## Ca₂AuSn₃ (Fmmm)
r2SCAN results
energy above the hull (EAH): 115 meV atom⁻¹
cohesive energy per atom: 3.46 eV atom⁻¹
density of states at the Fermi level: 0.31 per eV per atom
unrenormalised electronic heat capacity coefficient: 4.44 mJ/(mol K²)
mass per unit volume: 6.26 g/cc
formation energy with SOC: -0.568 eV atom⁻¹